First-principles data

At the PET-OMat, harmonic, on a structure that the potential relaxed and DFT didn't level, ZrNb2O5 (space group R-3) shows a ratio of the lowest phonon gap's upper edge to its lower (1 if there is no gap) by a learned potential of 1.01, a zero-point energy by a learned potential of 64.2 meV per atom and a vibrational entropy at 298 K by a learned potential of 150.4 J/(mol K).
According to a learned potential, harmonic, on a structure that the potential relaxed and DFT didn't, CdI2-type silicon(IV) sulfide (SiS2) (space group P-3m1, no. 164) has a ratio of the lowest phonon gap's upper edge to its lower (1 if there is no gap) by a learned potential of 1, a zero-point energy by a learned potential of 58.2 meV per atom and a vibrational entropy at 298 K by a learned potential of 58.2 J/(mol K). Measurements on SiS2 (Ibam) find a standard entropy of 80.3 J/(mol K) (298 K).
At the a learned potential, harmonic, on a structure that the potential relaxed and DFT didn't level, Na3Mg6GaP6O24 (space group R-3c) (element: Mg) shows a ratio of the lowest phonon gap's upper edge to its lower (1 if there is no gap) by a learned potential of 1.02, a zero-point energy by a learned potential of 90.8 meV per atom, a vibrational entropy at 298 K by a learned potential of 592 J/(mol K), a mean frequency of Mg's vibrations by a learned potential of 288 cm⁻¹ and a root-mean-square displacement of Mg along one axis at 298 K by a learned potential of 0.100 Å.
According to PET-OMat, harmonic, on a structure that the potential relaxed and DFT didn't, Y2TiN2 (space group Cmm2, no. 35) has a ratio of the lowest phonon gap's upper edge to its lower (1 if there is no gap) by a learned potential of 1.01, a zero-point energy by a learned potential of 52.4 meV per atom and a vibrational entropy at 298 K by a learned potential of 114.5 J/(mol K).